{"compound": "tetragonal SiS2", "space_group": "I-42d", "system": "+1.12% shear strain between [110] and [001]", "method": "DFT-LDA", "energy relative to the unstrained structure [meV per atom]": 0.340, "shear stress [GPa]": 0.477}
{"compound": "CaScZn4", "space_group": "Pmmm", "system": "+2% biaxial strain in the (001) plane, other dimensions held", "method": "PET-MAD-S 1.6 (machine-learned potential)", "energy relative to the unstrained structure [meV per atom]": 6.385, "average of the two in-plane principal stresses (tension taken as positive) [GPa]": 2.625}
{"compound": "wurtzite indium arsenide", "system": "ε_[0001] = +2%, uniaxial", "method": "PET-MAD-S 1.6 (machine-learned potential)", "energy relative to the unstrained structure [meV per atom]": 3.429, "stress along the uniaxial loading direction (positive for tension) [GPa]": 1.936}
{"compound": "ordered BaMg0.5Cd0.5ZnSe3", "space_group": "C2/m", "system": "under biaxial strain of +1.6% in the (010) plane, other dimensions fixed", "method": "GGA-PBEsol", "energy relative to the unstrained structure [meV per atom]": 3.006, "average of the two in-plane principal stresses (tension taken as positive) [GPa]": 1.152}